DFT results

With MACE-MPA-0 (machine-learned potential), we obtain for BSbO4 (F-43m) a cell volume (24 atoms) of 451.5 Å³ and a volume per atom of 18.81 Å³.
Calculations on alpha-V2O5 (Pmmn) with DFT-PBEsol yield a cell volume (Z = 2) of 177.9 Å³ and a volume per atom of 12.71 Å³.